Computed values

## CdSb-type zinc monoarsenide, point defect C_As, at the chemical potential limit most favorable to the defect
r²SCAN with HSE06 band edges results
energy of defect formation with the Fermi level at the gap centre: 2.63 eV